Task: estimate the r2SCAN+rVV10 result for Y₃In₃TiS₈ (R3̄m).
Answer: ε_2^inter(0.5 eV) 1.3, ε_2^inter(0.75 eV) 2.2, ε_2^inter(1 eV) 4.3, ε_2^inter(1.25 eV) 6.5, ε_2^inter(1.5 eV) 6.7 and ε_2^inter(2 eV) 2.6

Q: What does r2SCAN+U give for Ba₂NiTe₄O₁₀Cl₂ (P1̄)?
A: The convex hull distance ΔE_hull is 0.0 meV/atom, the density ρ is 5.05 g/cc and the energy of formation including the spin-orbit interaction is -1.752 eV atom⁻¹.

Task: estimate the r²SCAN result for SrMgGa (C2/m).
Answer: cell volume per atom 27.9 Å^3/atom

Q: What does r2SCAN+U give for Sr(VO)2(PO4)2 (Fdd2) (at 600 K)?
A: The Λ_median of heat-carrying phonons is 12 nm, the median group velocity of heat-carrying phonons is 3.6 km s⁻¹ and the median relaxation time of heat-carrying phonons is 3.6 ps.

Q: What does r²SCAN give for TbDy2Ru (Pnma)?
A: The formation enthalpy is -0.35 eV atom⁻¹.

Task: estimate the r2SCAN+rVV10 result for a film of cubic MgSe (100) on tetragonal BiOI (001).
Answer: work of separation W_sep 0.37 J/m² and shortest distance across the interface 3.17 angstrom

Task: estimate the r2SCAN with HSE06 band edges result for the S_Ge defect in Ag₂GeS₃ (Cmc2₁) (remark: further charges may be stable).
Answer: zero-phonon line for hole capture in charge state -1 1.06 eV, reorganisation energy λ for hole capture by a centre of charge -1 0.21 eV, average phonon energy for hole capture in charge state -1 26 meV, S (Huang–Rhys, lower bound) for h⁺ capture at q = -1 7.9, ΔE_b (classical, nonradiative hole capture, q = -1) 0.86 eV and PL peak position for radiative hole capture by the -1 charge state 0.85 eV

Task: estimate the r²SCAN result for ordered Ta₀.₇₅Nb₀.₂₅Mn (Pmmm).
Answer: formation enthalpy -0.09 eV atom⁻¹

Q: What does r²SCAN give for LaAl (Cmcm)?
A: The EFG tensor eigenvalue V_zz for La is -12.6 ×10²¹ V/m², the lanthanum electric field gradient (EFG) asymmetry parameter is 0.34, the size of the La NMR quadrupolar coupling C_Q is 62.5 MHz and the highest La NQR frequency is 13.2 MHz.

Task: estimate the r2SCAN+rVV10 result for Tl2YNpCl8 (P2/m).
Answer: VB effective density of states at room temperature 8.2e+20 per cm³, VB1–VB2 splitting in the spin channel of the VBM 0.15 eV and ΔE to VB top of opposite spin 1.73 eV

Q: What does r2SCAN with spin–orbit coupling give for KPtAgH₆ (P312)?
A: The spin splitting of the valence band is 52 meV, the k-linear spin-splitting coefficient of the valence band is 0.28 eV Å and the conduction band spin-splitting energy is 57 meV.

Q: What does r2SCAN+rVV10 and r2SCAN give for Sr₂ZnP₂ (Ibam)?
A: The frequency of the most intense IR-active phonon is 204 cm⁻¹, the infrared intensity I_IR of the strongest IR-active phonon is 912 km/mol, the ΣI_IR is 2561 km/mol and the highest infrared-active longitudinal optical mode frequency is 309 cm⁻¹.

Q: What does r2SCAN+rVV10 give for Na2TlGdI6 (C2)?
A: The electron occupation of the 6s subshell per thallium atom is 2.0, the occupied Tl 6s band center relative to the valence band maximum is -3.66 eV, the electron occupation of the 6p subshell per thallium atom is 0.9, the electron occupation of the 5d subshell per gadolinium atom is 1.8, the electron occupation of the 4f subshell per gadolinium atom is 7.1 and the occupied Gd 4f band center relative to the valence band maximum is -4.64 eV.

Task: estimate the r2SCAN+rVV10 result for antiperovskite La3InO (Pm-3m).
Answer: wavelength at the reflectance minimum 530 nm and R at the reflectance dip 54 %

Task: estimate the r2SCAN+U+rVV10 result for PaTiI₆ (P3̄1m).
Answer: magnetic moment per atom 0.00 μB/atom

Q: What does vdW-DF2 give for LaNiCd (P6̄2m) (lattice fixed to that of LaNiIn)?
A: The theoretical bandgap is 0.00 eV.